Within PBEsol+U, OsNiF$_6$ [R$\bar{3}$] (remark: other calculations of this phase find no net moment) is found to have a net moment per formula unit of 4.0 μB. Within LDA, UAsS [P4/nmm] is found to have a net moment per formula unit of 2.13 μB. Within RPBE, LiRhF6 [R-3] (remark: other calculations of this phase find no net moment) is found to have a net moment per formula unit of 2.0 μB. Within r2SCAN+rVV10, CsSc2F7 [Cmmm] is found to have a net moment per formula unit of 0.00 μB. Pd$_5$TlP [P4/mmm] was studied in r2SCAN, where its net moment per formula unit equals 0.00 μB. Within r2SCAN, Rb2Sr(O2)2 [I-42d] is found to have a net moment per formula unit of 0.00 μB. TlSb [Fm-3m] was studied in r2SCAN, where its net moment per formula unit equals 0.00 μB. Within PBEsol, RuCo5 [P-62m] (remark: another spin order may be lower) is found to have a net moment per formula unit of 5.75 μB. LaMgSi [Pnma] was studied in r2SCAN, where its net moment per formula unit equals 0.00 μB. Within WC, MnCo [P4/mmm] (remark: not the ground state) is found to have a net moment per formula unit of 0.85 μB. titanium(IV) telluride [P$\bar{3}$1c] was studied in r2SCAN+rVV10, where its net moment per formula unit equals 0.00 μB. Pd$_4$CuH$_2$ [Immm] was studied in r2SCAN, where its net moment per formula unit equals 0.00 μB. Within PBE+U, Gd2TlSi3 [Fddd] is found to have a net moment per formula unit of 0.00 μB. NaLi$_2$PS$_4$ [Pna2$_1$] was studied in r2SCAN, where its net moment per formula unit equals 0.00 μB. AuTl2Sn3 [P-3m1] was studied in r2SCAN, where its net moment per formula unit equals 0.00 μB. Co$_{10}$CuNi [Cm] was studied in rSCAN (remark: another spin order may be lower), where its net moment per formula unit equals 18.38 μB. Within optPBE-vdW, ScTiGa [P4/nmm] is found to have a net moment per formula unit of 0.37 μB. Within PBE, ScZr$_2$V [Pmm2] (remark: another spin order may be lower) is found to have a net moment per formula unit of 1.05 μB. Within r2SCAN, BeAs$_2$ [I4$_1$/amd] is found to have a net moment per formula unit of 0.00 μB. BaBi$_2$O$_6$ [P$\bar{3}$1m] was studied in r2SCAN, where its net moment per formula unit equals 0.00 μB. cubic perovskite BFO was studied in revPBE (remark: another spin order may be lower), where its net moment per formula unit equals 2.88 μB. Within PBE, LaEuAl$_2$O$_6$ [R32] is found to have a net moment per formula unit of 6.0 μB. LiMgAlF6 [P312] was studied in r2SCAN, where its net moment per formula unit equals 0.00 μB. LiLa2Mg [Fm-3m] was studied in r2SCAN (remark: the magnetic order is undecided), where its net moment per formula unit equals 0.77 μB. Within HSE06, BaSrCaFeO6 [F-43m] is found to have a net moment per formula unit of 4.0 μB. KLiSi$_2$O$_5$ [Cm] was studied in r2SCAN, where its net moment per formula unit equals 0.00 μB. Within r2SCAN, Ga$_7$Ge$_2$ [Fmm2] is found to have a net moment per formula unit of 0.00 μB. K5V3Cl12 [P-62m] was studied in r2SCAN+U+rVV10, where its net moment per formula unit equals 8.0 μB. Zr$_4$N$_5$ [I4/m] was studied in r2SCAN, where its net moment per formula unit equals 0.00 μB. Na$_2$MgSbBr [P$\bar{3}$m1] was studied in optB86b-vdW, where its net moment per formula unit equals 0.00 μB. Ga$_8$Al$_8$SbAs$_8$P$_7$ [P1] was studied in r2SCANh, where its net moment per formula unit equals 0.00 μB. Within PBEsol, Hf$_6$Mn$_3$NiIr$_2$ [Immm] is found to have a net moment per formula unit of 0.38 μB.